Computed values

Within HSEsol, YAu2Si2 (I4/mmm) is found to have a computed band gap of 0.00 eV. Within DFT (r2SCAN), RbZnBe₃F₉ (#188) is found to have a largest electro-optic tensor element r_ij of 0.45 pm/V, a largest EO figure of merit n³r of 1.18 pm/V and a largest electro-optic n³r normalised to the permittivity along the field of 0.27 pm/V. Within DFT (r2SCAN), La(H2PO2)3 (P-1) (at 300 K) is found to have a frequency at 50% cumulative lattice thermal conductivity of 37 1/cm. CsSr₂PuO₅ (#71) was studied in r2SCAN+U, where its formation energy relative to the convex hull equals 6 meV/atom and its ρ_calc equals 6.41 g/cm^3. Within r2SCAN+rVV10, C2H18N18 (P-1) is found to have a hole mass 14° off [101] of 9.5 m_e, a hole mass 18° off [11̄1̄] of 15 m_e and a hole mass 29° off [110] of 16 m_e. Within r2SCAN+rVV10, Tl2ErInI6 (R3) (remark: 4f levels left out) is found to have a formation energy relative to the convex hull of 50 meV/atom, a ρ_calc of 5.49 g/cm^3 and a heat of formation with spin-orbit effects included of -0.944 eV per atom. Within r2SCAN+rVV10, AgAl5Se8 (P-42m) is found to have an electron DOS effective mass of 0.28 m_e, an effective DOS N_c (T = 300 K) of 3.7e+18 cm⁻³, a CB1–CB2 separation of 0.05 eV, a hole effective mass of 0.98 m_e, a hole density-of-states effective mass of 3.7 m_e and a valence-band effective DOS at 300 K of 1.8e+20 cm⁻³. RbLi₃S₂ (#12) was studied in DFT (r2SCAN), where its number of electrons in occupied 4p states per Rb atom equals 6.0, its VBM-referenced center of mass of the occupied Rb 4p partial DOS equals -10.32 eV, its number of electrons in occupied 3p states per S atom equals 5.4 and its VBM-referenced center of mass of the occupied S 3p partial DOS equals -1.13 eV. Within DFT (r2SCAN), Na₂BaSnO₄ (#121) is found to have a valence-band hole effective mass within the ab plane of 5.1 m_e and an effective mass of holes in the c direction of 1.4 m_e. Within DFT (r2SCAN), Ti₄ZnGa₅ (#83) is found to have an optical reflectivity R at 450 nm of 48 %, an optical reflectivity R at 550 nm of 49 %, an optical reflectivity R at 633 nm of 51 % and an optical reflectivity R at 650 nm of 51 %. Sc2CoPdC (P4/mmm) was studied in DFT (r2SCAN), where its interband contribution to ε_2 at 0.5 eV equals 45, its interband contribution to ε_2 at 0.75 eV equals 35, its interband contribution to ε_2 at 1 eV equals 29, its interband contribution to ε_2 at 1.25 eV equals 21, its interband contribution to ε_2 at 1.5 eV equals 14 and its interband contribution to ε_2 at 2 eV equals 13. Ac₂FeSnO₆ (#14) was studied in hybrid DFT (HSE06), where its computed E_g^dir equals 2.77 eV and its computed band gap including spin-orbit coupling equals 2.62 eV. AuPd3 (I4/mmm) was studied in DFT (r2SCAN), where its D(E) averaged from about 0.2 eV below to about 0.2 eV above E_F equals 1.522 states/eV per atom, its average electron speed at the Fermi level equals 2.427 10⁵ m/s, its Drude plasma energy ħω_p averaged over directions equals 5.178 eV, its ω_p (basal plane) equals 5.395 eV, its intraband plasma energy for polarisation parallel to the c axis equals 4.714 eV and its ρ × λ (directional average) equals 7.980 10⁻¹⁶ Ω m². Within DFT (r2SCAN), 121Sb Mössbauer spectroscopy of Pd₁₂GaSb₃ (#123) is found to have an average isomer shift relative to InSb of 0.43 mm/s. Li₃ReO₄ (#121) (external pressure of 5 GPa) was studied in DFT (PBEsol), where its atomic volume equals 10.0 Å3/atom. Within r2SCAN+rVV10, 189Os Mössbauer spectroscopy of Tb₄OsBr₄ (#15) is found to have an Os isomer shift relative to a ¹⁸⁹Ir source of -1.53 mm/s. La₁₈.₁Si₁₅.₃Ta₅.₉O₃₇N₂₃.₇ glass was studied in hybrid DFT (HSE06) (remark: a learned potential made the glass), where its computed energy gap including band tails equals 3.827 eV. Within r2SCAN+rVV10, BaSrMgSe3 (Pnma) (at 300 K) is found to have a median mean free path Λ of thermal energy carriers of 17 nm, a median v_g (heat carriers) of 1.9 km/s and a median relaxation time of heat-carrying phonons of 8.8 ps. Within r2SCAN+U+rVV10, AgMn2Cl8 (P-1) is found to have a magnetic moment per atom of 0.00 μB per atom. NaAuSe₂ (#14) was studied in DFT (PBEsol), where its enthalpy of formation equals -0.49 eV per atom. Ag₂ZrF₆ (#136) was studied in DFT (r2SCAN) (remark: has imaginary modes), where its ε_s equals 7.9. An interstitial nitrogen atom (Nᵢ) in Si-I was studied in hybrid DFT (HSE06), where its net spin magnetic moment m_s at defect charge +1 equals 0 Bohr magnetons, its net spin magnetic moment m_s at defect charge 0 equals 1 Bohr magnetons and its net spin magnetic moment m_s at defect charge -1 equals 0 Bohr magnetons. Within DFT-LDA, PbRuO₃ (#11) (remark: doubtful) is found to have a conduction-band effective mass of 1.18 m_e. KCd2SbBr8 (P2/m) was studied in r2SCAN+rVV10, where its formation energy relative to the convex hull equals 86 meV/atom, its atomization energy per atom equals 2.52 eV per atom, its ρ_calc equals 4.51 g/cm^3 and its heat of formation with spin-orbit effects included equals -0.997 eV per atom. Nb5GaSi2 (I4/mcm) was studied in DFT (r2SCAN), where its real permittivity ε′ at 633 nm equals 3.3 and its ε″(633 nm) equals 25. Within TM, MgHfIrIn (F-43m) is found to have a harmonic mean of the directional hole effective masses of 0.573 m_e. Ti₃Nb₂MoB₄ (#38) was studied in DFT (r2SCAN), where its enthalpy of formation equals -0.70 eV per atom. Within hybrid DFT (HSE06), zinc-blende ZnS (F-43m) is found to have an ε_s of 8.3. As measured, it has a static permittivity of 8.3 (sphalerite, mineral). YbRh₆P₄ (#174) was studied in DFT (r2SCAN), where its magnetic moment per atom equals 0.00 μB per atom. Hg₅O₄Br₂ (#72) was studied in DFT (r2SCAN), where its conduction-band effective mass equals 0.24 m_e. Within rVV10, GaAl₃SeTe₅ (#6) is found to have a lowest ω_opt(Γ) (< 0 if imaginary) of 19.54 1/cm. La₈N₂P₄BiSb (#38) was studied in MACE-MPA-0 (machine-learned potential), where its enthalpy of formation equals -1.42 eV per atom.